| crystal | symmetry | system | theory | remark | result |
|---|---|---|---|---|---|
| crystalline HfNbN2 on amorphous Al2O3 with 2 O/nm² between them | - | - | DFT-r2SCAN | a learned potential made the glass | vacuum WF of the gate electrode with the dielectric removed 4.848 eV; unrelaxed interfacial separation energy per unit area 3.730 J/m² |
| orthorhombic Al$_{10}$Ru$_{2}$Yb | Cmcm, #63 | - | DFT-r2SCAN | - | ΔH$_{f}$ -0.53 eV atom⁻¹ |
| rhombohedral In$_{3}$Pd$_{4}$ | R$\bar{3}$, #148 | - | DFT-r2SCAN | - | ΔH$_{f}$ -0.57 eV atom⁻¹ |
| tetragonal FeNiSe$_{2}$ | P$\bar{4}$m2, #115 | - | r²SCAN+rVV10 | not the ground state; doubtful | lowest q = 0 optical phonon frequency ν$_{opt}$ (minus sign if imaginary) 105.2 cm⁻¹ |
| monoclinic Sr$_{6}$SbP$_{2}$Cl$_{3}$ | C2/m, #12 | - | r²SCAN+rVV10 | - | zz component of the Sb electric-field-gradient tensor in its principal axis system 8.56 ×10²¹ V/m²; EFG asymmetry parameter η at the Sb site 0.44; magnitude of e²qQ/h at the Sb site 112 MHz; position of the highest-frequency peak in the antimony NQR spectrum 32.5 MHz; zz component of the P electric-field-gradient tensor in its principal axis system 1.93 ×10²¹ V/m²; EFG asymmetry parameter η at the P site 0.23 |
| monoclinic Zn$_{3}$Mn$_{4}$Ti$_{2}$C$_{3}$ | C2/c, #15 | - | DFT-r2SCAN | - | Ti 3d orbital occupancy per atom 2.9; DOS-weighted average of E − E$_{F}$ over occupied Ti 3d states -2.55 eV; Mn 3d orbital occupancy per atom 5.7; DOS-weighted average of E − E$_{F}$ over occupied Mn 3d states -2.95 eV; Zn 3d orbital occupancy per atom 9.9; DOS-weighted average of E − E$_{F}$ over occupied Zn 3d states -7.52 eV |
| monoclinic VCrTe$_{4}$ | C2/m, #12 | - | r²SCAN+rVV10 | - | mean atomic volume 25.9 Å3/atom |
| C7H6ClNO5 | P-1 | - | r²SCAN+rVV10 | - | electron density-of-states effective mass 5.3 mₑ; CB effective density of states at 300 K 3.1e+20 per cm³; CB1–CB2 separation 0.05 eV; m$_{h}$ 6.8 mₑ; density-of-states mass m$_{d}$* for holes 7.0 mₑ; effective density of states for holes at T = 300 K 4.7e+20 per cm³ |
| Y3Cu2 | P4/mbm | - | r²SCAN+rVV10 | the magnetic order is undecided | magnetization M 0.12 Bohr magnetons per atom |
| amorphous Ge19As10Te71 | - | - | r²SCAN+rVV10 | a learned potential made the glass | density 5.380 g/cm3; E-modulus 20.103 GPa; average CN 2.563; bond length (mean) 2.680 Å; formation energy 0.078 eV atom⁻¹ |
| monoclinic PuLa$_{2}$Cs$_{3}$S$_{6}$ | C2/m, #12 | - | DFT-HSE06 | - | computed bandgap energy 2.47 eV |
| rhombohedral Rh$_{4}$As$_{4}$SeS$_{3}$ | R3, #146 | - | DFT-PBEsol | - | ΔH$_{f}$ -0.68 eV atom⁻¹ |
| triclinic AlPSe$_{3}$S | P1, #1 | - | r²SCAN+rVV10 | - | second-order elastic constant C$_{45}$ -0.9 GPa; second-order elastic constant C$_{46}$ -0.3 GPa; second-order elastic constant C$_{56}$ -1.6 GPa |
| Cs3Ag3As2 | R-3m | - | DFT-r2SCAN | - | mean atomic volume 33.4 Å3/atom |
| hexagonal Ga$_{2}$RhHf$_{6}$ | P$\bar{6}$2m, #189 | - | DFT-r2SCAN | - | total DOS at the Fermi energy calculated with SOC 0.97 per eV per atom |
| tetragonal CrW$_{4}$V | P4/mmm, #123 | - | DFT-r2SCAN | - | average Bader volume of V 10.0 Å³; average Bader volume of W 16.8 Å³; average Bader volume of Cr 11.0 Å³ |
| tetragonal HgAg$_{2}$SiS$_{4}$ | I$\bar{4}$2m, #121 | - | DFT-PBEsol | - | lowest q = 0 optical phonon frequency ν$_{opt}$ (minus sign if imaginary) 25.28 cm⁻¹ |
| monoclinic SnSc$_{4}$AsTe$_{2}$ | P2/m, #10 | with the lattice vectors of Sc$_{4}$GeAsTe$_{2}$ | r²SCAN+rVV10 | - | computed bandgap energy 0.00 eV |
| tetragonal Ni$_{7}$Cr | P4/mmm, #123 | - | DFT-r2SCAN | - | ρλ along the worst axis 7.63 ×10⁻¹⁶ Ω m²; degree of spin polarization of the current -10 % |
| monoclinic IrTl$_{3}$F$_{7}$ | Cm, #8 | - | r²SCAN+rVV10 shifted to the HSE06 gap | - | computed absorption threshold measured from the band-gap energy 0.04 eV; direct absorption onset at α = 10 μm⁻¹ 2.55 eV; optical absorption coefficient for vertical transitions at a wavelength of 589 nm 2.2 per μm; photovoltaic efficiency limit of a 0.5 μm film from direct optical transitions 23.0 % |
| monoclinic La$_{6}$Ge$_{3}$I$_{5}$ | C2/m, #12 | - | r²SCAN+rVV10 | - | La 5d PDOS at E$_{F}$ (states/eV/La atom) 0.44; La 4f PDOS at E$_{F}$ (states/eV/La atom) 0.027; Ge 4s PDOS at E$_{F}$ (states/eV/Ge atom) 0.00; Ge 4p PDOS at E$_{F}$ (states/eV/Ge atom) 0.057; I 5p PDOS at E$_{F}$ (states/eV/I atom) 0.019 |
| Li7O2Cl3 | I4/mmm | - | DFT-HSE06 | - | computed bandgap energy 6.66 eV |
| Y3CuZn3 | C2/m | - | DFT-r2SCAN | - | second-order elastic constant C$_{46}$ 3.2 GPa |
| AlGa3N3As | Cm | - | SevenNet-0 (machine-learned potential) | - | ΔH$_{f}$ -0.28 eV atom⁻¹ |